ZrRuP2 (Pbcm)
functional: r2SCAN+rVV10
unit cell volume: 256.8 Å³
number of atoms in the cell: 16

lanthanum antimonide (P4/mmm, No. 123)
functional: OFR2
unit cell volume: 60.26 Å³
number of formula units Z: 1
volume per atom: 30.13 Å³

Sn₂O (P4₂/mnm, No. 136)
functional: hybrid DFT (HSE06)
cell volume: 128.2 Å³
number of atoms in the cell: 6

LiIn2S3Cl (P4332)
functional: r2SCAN+rVV10
conventional cell volume: 1242 Å³
number of atoms in the cell: 56

BaZn₂SiSn (I4mm, No. 107)
functional: hybrid DFT (HSE06)
unit cell volume (Z = 2): 233.3 Å³

ZnSr₂O₃ (Immm, No. 71)
functional: hybrid DFT (HSE06)
cell volume V: 179.3 Å³
number of formula units Z: 2
volume per atom: 14.94 Å³

tantalum mononitride (I4₁md, No. 109)
functional: DFT (PBEsol)
unit cell volume (8 atoms): 85.02 Å³

hexagonal dysprosium(III) oxide
functional: DFT (r2SCAN)
volume of the unit cell (5 atoms): 67.25 Å³

K₆H₅Cl (C2/m, No. 12)
functional: DFT (r2SCAN)
unit cell volume (24 atoms): 587.5 Å³

InCu₃Mg₂ (Cmmm, No. 65)
functional: DFT (PBEsol)
unit cell volume: 184.1 Å³
number of formula units Z: 2

MnAg₂BaO₆ (P-1, No. 2)
functional: DFT (r2SCAN)
cell volume: 146.6 Å³
number of formula units Z: 1
volume per atom: 14.66 Å³

anatase (titania)
functional: DFT (r2SCAN)
unit-cell volume (12 atoms): 137.5 Å³

Au₃Ca₂ (P-3m1, No. 164)
functional: DFT (PBEsol)
volume of the conventional unit cell (Z = 1): 121.1 Å³

WTi₂O₆ (Pbcn, No. 60)
functional: r2SCAN+U
unit cell volume (36 atoms): 385.2 Å³

ScPrOS₂ (P4/nmm, No. 129)
functional: MACE-MPA-0 (machine-learned potential)
volume of the unit cell (Z = 2): 201.4 Å³

ZrMgK₂Se₂S₂ (P2/m, No. 10)
functional: PET-MAD-S 1.6 (machine-learned potential)
unit-cell volume (8 atoms): 196.9 Å³
volume per atom: 24.62 Å³